Simulation summary

r²SCAN+rVV10 gives monoclinic CaBi2S4 (space group C2/m, monoclinic) a conventional cell volume (Z = 2) of 386.8 Å³.
rev-vdW-DF2 predicts that monoclinic Mo2ReSSe5 (space group Cm, monoclinic) has a conventional cell volume (Z = 2) of 355.7 Å³ and a volume per atom of 19.76 Å³.
DFT (LDA) gives rhombohedral InGaN2 (space group R3m, rhombohedral) a conventional cell volume (hexagonal axes) of 158.9 Å³ and a number of formula units Z of 3.
DFT-PBE gives rhombohedral SnP3 (tin triphosphide) (space group R-3m, rhombohedral) a conventional cell volume (hexagonal axes, 24 atoms) of 519.2 Å³ and a volume per atom of 21.63 Å³.
DFT-r2SCAN predicts that Fe2MnGa (space group P4/mmm) has a conventional cell volume (4 atoms) of 50.44 Å³.
DFT-PBEsol gives rhombohedral Li2VNbO6 (space group R3, rhombohedral) a conventional cell volume (hexagonal axes, Z = 3) of 298.3 Å³.
r²SCAN+rVV10 predicts that black phosphorus (space group Cmce, orthorhombic) has a conventional cell volume (8 atoms) of 157.8 Å³.
DFT-HSE06 predicts that hexagonal Mg2Sn3O8 (space group P63mc, hexagonal) has a conventional cell volume of 314.6 Å³ and a number of formula units Z of 2.
DFT-r2SCAN predicts that monoclinic ZnC2O4 (zinc oxalate) (space group P21/c, monoclinic) has a conventional cell volume (Z = 2) of 145.3 Å³ and a volume per atom of 10.38 Å³.
r²SCANh predicts that monoclinic La12Bi3NbO28 (space group C2/m, monoclinic) has a conventional cell volume of 1380 Å³, a number of formula units Z of 2 and a volume per atom of 15.68 Å³.
DFT-HSE06 predicts that orthorhombic Sn3Ge4Si3 (space group Imm2, orthorhombic) has a conventional cell volume of 506.9 Å³ and a number of formula units Z of 2.
DFT-r2SCAN predicts that tetragonal SrCaRh2Ge2 (space group P4mm, tetragonal) has a conventional cell volume (6 atoms) of 130.9 Å³.